First-principles data

At the r2SCAN level, orthorhombic CaCu3Ge (Cmcm) shows a Ca 3d PDOS at EF (states/eV/Ca atom) of 0.46, a Cu 3d PDOS at EF (states/eV/Cu atom) of 0.13, a Ge 4s PDOS at EF (states/eV/Ge atom) of 0.032 and a Ge 4p PDOS at EF (states/eV/Ge atom) of 0.60.

At the r2SCAN level, cubic Zr6PdZn (Pm-3) shows a Zr 4d PDOS at EF (states/eV/Zr atom) of 1.45, a Pd 4d PDOS at EF (states/eV/Pd atom) of 0.24 and a Zn 3d PDOS at EF (states/eV/Zn atom) of 0.028.

At the r2SCAN level, BaZnGaGe2 (I-4m2) shows a Ba 5d PDOS at EF (states/eV/Ba atom) of 0.19, a Zn 3d PDOS at EF (states/eV/Zn atom) of 0.005, a Ga 4s PDOS at EF (states/eV/Ga atom) of 0.096, a Ga 4p PDOS at EF (states/eV/Ga atom) of 0.21, a Ge 4s PDOS at EF (states/eV/Ge atom) of 0.042 and a Ge 4p PDOS at EF (states/eV/Ge atom) of 0.15.

According to r2SCAN, hexagonal Y3Au2Cd3 (P-62m) has an Y 4d PDOS at EF (states/eV/Y atom) of 1.13, an Au 5d PDOS at EF (states/eV/Au atom) of 0.065 and a Cd 4d PDOS at EF (states/eV/Cd atom) of 0.010.

According to r2SCAN, Zr3CoAl3Ge2 (P-62m) has a Zr 4d PDOS at EF (states/eV/Zr atom) of 0.74, a Co 3d PDOS at EF (states/eV/Co atom) of 0.49, an Al 3p PDOS at EF (states/eV/Al atom) of 0.11, a Ge 4s PDOS at EF (states/eV/Ge atom) of 0.006 and a Ge 4p PDOS at EF (states/eV/Ge atom) of 0.058.

At the r2SCAN level, orthorhombic Ba5RhAu2O (Cmc21) shows a Ba 5d PDOS at EF (states/eV/Ba atom) of 0.59, a Rh 4d PDOS at EF (states/eV/Rh atom) of 0.16, an Au 5d PDOS at EF (states/eV/Au atom) of 0.024 and an O 2p PDOS at EF (states/eV/O atom) of 0.073.

According to r2SCAN, tetragonal Nd2MgGe2 (P4/mbm) has a Nd 5d PDOS at EF (states/eV/Nd atom) of 0.57, a Ge 4s PDOS at EF (states/eV/Ge atom) of 0.002 and a Ge 4p PDOS at EF (states/eV/Ge atom) of 0.15.

According to r2SCAN, monoclinic La2Rh2Sn3 (C2/m) has a La 5d PDOS at EF (states/eV/La atom) of 0.84, a La 4f PDOS at EF (states/eV/La atom) of 0.080, a Rh 4d PDOS at EF (states/eV/Rh atom) of 0.43, a Sn 5s PDOS at EF (states/eV/Sn atom) of 0.048 and a Sn 5p PDOS at EF (states/eV/Sn atom) of 0.39.

At the r2SCAN level, monoclinic La4Ni2Au (Cc) shows a La 5d PDOS at EF (states/eV/La atom) of 1.00, a La 4f PDOS at EF (states/eV/La atom) of 0.10, a Ni 3d PDOS at EF (states/eV/Ni atom) of 0.27 and an Au 5d PDOS at EF (states/eV/Au atom) of 0.074.

According to r2SCAN, Pd4CuAl5 (P4/mmm) has a Pd 4d PDOS at EF (states/eV/Pd atom) of 0.17, a Cu 3d PDOS at EF (states/eV/Cu atom) of 0.065 and an Al 3p PDOS at EF (states/eV/Al atom) of 0.26.

According to r2SCAN, Pd7Bi (Fm-3m) has a Pd 4d PDOS at EF (states/eV/Pd atom) of 1.23, a Bi 6s PDOS at EF (states/eV/Bi atom) of 0.067 and a Bi 6p PDOS at EF (states/eV/Bi atom) of 0.25.

According to r2SCAN, orthorhombic ZrAgAl (Cmcm) has a Zr 4d PDOS at EF (states/eV/Zr atom) of 0.91, an Ag 4d PDOS at EF (states/eV/Ag atom) of 0.046 and an Al 3p PDOS at EF (states/eV/Al atom) of 0.13.

According to r2SCAN, orthorhombic Ba3Au3In8 (Immm) has a Ba 5d PDOS at EF (states/eV/Ba atom) of 0.55, an Au 5d PDOS at EF (states/eV/Au atom) of 0.077, an In 5s PDOS at EF (states/eV/In atom) of 0.086 and an In 5p PDOS at EF (states/eV/In atom) of 0.34.

At the r2SCAN level, tetragonal SrRhGa4Ge2 (P4/mmm) shows a Sr 4d PDOS at EF (states/eV/Sr atom) of 0.13, a Rh 4d PDOS at EF (states/eV/Rh atom) of 0.17, a Ga 4s PDOS at EF (states/eV/Ga atom) of 0.075, a Ga 4p PDOS at EF (states/eV/Ga atom) of 0.18, a Ge 4s PDOS at EF (states/eV/Ge atom) of 0.025 and a Ge 4p PDOS at EF (states/eV/Ge atom) of 0.19.

At the r2SCAN level, monoclinic Y6SnAs3S2 (C2/m) shows an Y 4d PDOS at EF (states/eV/Y atom) of 0.33, a Sn 5s PDOS at EF (states/eV/Sn atom) of 0.002, a Sn 5p PDOS at EF (states/eV/Sn atom) of 0.33, an As 4s PDOS at EF (states/eV/As atom) of 0.002, an As 4p PDOS at EF (states/eV/As atom) of 0.076 and a S 3p PDOS at EF (states/eV/S atom) of 0.043.

According to r2SCAN, orthorhombic SrCu2ZnAl (Imm2) has a Sr 4d PDOS at EF (states/eV/Sr atom) of 0.47, a Cu 3d PDOS at EF (states/eV/Cu atom) of 0.092, a Zn 3d PDOS at EF (states/eV/Zn atom) of 0.010 and an Al 3p PDOS at EF (states/eV/Al atom) of 0.67.

According to r2SCAN, Sc6Fe (Pnma) has a Sc 3d PDOS at EF (states/eV/Sc atom) of 0.72 and a Fe 3d PDOS at EF (states/eV/Fe atom) of 0.28.

At the r2SCAN level, Yb7Au3 (P63mc) shows an Yb 5d PDOS at EF (states/eV/Yb atom) of 0.56, an Yb 4f PDOS at EF (states/eV/Yb atom) of 0.44 and an Au 5d PDOS at EF (states/eV/Au atom) of 0.053.

According to r2SCAN, tetragonal Mn2Pd3Ag (P4/mmm) has a Mn 3d PDOS at EF (states/eV/Mn atom) of 0.14, a Pd 4d PDOS at EF (states/eV/Pd atom) of 0.093 and an Ag 4d PDOS at EF (states/eV/Ag atom) of 0.064.

According to r2SCAN, rhombohedral Y4Rh2Ir (R-3m) has an Y 4d PDOS at EF (states/eV/Y atom) of 0.53, a Rh 4d PDOS at EF (states/eV/Rh atom) of 0.16 and an Ir 5d PDOS at EF (states/eV/Ir atom) of 0.12.

According to r2SCAN, orthorhombic Zr2In3 (Fdd2) has a Zr 4d PDOS at EF (states/eV/Zr atom) of 0.81, an In 5s PDOS at EF (states/eV/In atom) of 0.014 and an In 5p PDOS at EF (states/eV/In atom) of 0.13.

According to r2SCAN, La3Y (Cmmm) has a La 5d PDOS at EF (states/eV/La atom) of 1.25, a La 4f PDOS at EF (states/eV/La atom) of 0.15 and an Y 4d PDOS at EF (states/eV/Y atom) of 1.31.

According to r2SCAN, monoclinic Zr2Ti3Bi2 (C2/m) has a Zr 4d PDOS at EF (states/eV/Zr atom) of 0.39, a Ti 3d PDOS at EF (states/eV/Ti atom) of 0.67, a Bi 6s PDOS at EF (states/eV/Bi atom) of 0.009 and a Bi 6p PDOS at EF (states/eV/Bi atom) of 0.077.

According to r2SCAN, SrLaB12 (Fm-3m) has a Sr 4d PDOS at EF (states/eV/Sr atom) of 0.091, a La 5d PDOS at EF (states/eV/La atom) of 0.31, a La 4f PDOS at EF (states/eV/La atom) of 0.095 and a B 2p PDOS at EF (states/eV/B atom) of 0.042.

At the r2SCAN level, rhombohedral Sn4P3 (R-3m) shows a Sn 5s PDOS at EF (states/eV/Sn atom) of 0.098, a Sn 5p PDOS at EF (states/eV/Sn atom) of 0.14 and a P 3p PDOS at EF (states/eV/P atom) of 0.21.

At the r2SCAN level, monoclinic Pd7InBi2As2 (C2/m) shows a Pd 4d PDOS at EF (states/eV/Pd atom) of 0.22, an In 5s PDOS at EF (states/eV/In atom) of 0.091, an In 5p PDOS at EF (states/eV/In atom) of 0.24, a Bi 6s PDOS at EF (states/eV/Bi atom) of 0.031, a Bi 6p PDOS at EF (states/eV/Bi atom) of 0.70 and an As 4s PDOS at EF (states/eV/As atom) of 0.053.

At the r2SCAN level, Ti3As (P42/n) shows a Ti 3d PDOS at EF (states/eV/Ti atom) of 0.73, an As 4s PDOS at EF (states/eV/As atom) of 0.003 and an As 4p PDOS at EF (states/eV/As atom) of 0.038.

At the r2SCAN level, monoclinic TiW (P21/m) shows a Ti 3d PDOS at EF (states/eV/Ti atom) of 1.44 and a W 5d PDOS at EF (states/eV/W atom) of 0.79.

According to r2SCAN, tetragonal Y4ScSe5 (I4/m) has an Y 4d PDOS at EF (states/eV/Y atom) of 0.78, a Sc 3d PDOS at EF (states/eV/Sc atom) of 1.25 and a Se 4p PDOS at EF (states/eV/Se atom) of 0.074.

At the r2SCAN level, UAu2Si2 (P4/nmm) shows a U 6d PDOS at EF (states/eV/U atom) of 0.44, a U 5f PDOS at EF (states/eV/U atom) of 0.79, an Au 5d PDOS at EF (states/eV/Au atom) of 0.098 and a Si 3p PDOS at EF (states/eV/Si atom) of 0.24.

According to r2SCAN, α-USi2 has a U 6d PDOS at EF (states/eV/U atom) of 0.34, a U 5f PDOS at EF (states/eV/U atom) of 1.17 and a Si 3p PDOS at EF (states/eV/Si atom) of 0.16.

At the r2SCAN+rVV10 level, 1T-NiTe2 (P-3m1) shows a Ni 3d PDOS at EF (states/eV/Ni atom) of 0.54, a Te 5s PDOS at EF (states/eV/Te atom) of 0.026 and a Te 5p PDOS at EF (states/eV/Te atom) of 0.44.